First-principles data

We ran r2SCAN on NbSiC₂ (P6₃mc) and found that its cell volume V (Z = 2) is 98.38 Å³ and its volume per atom is 12.30 Å³.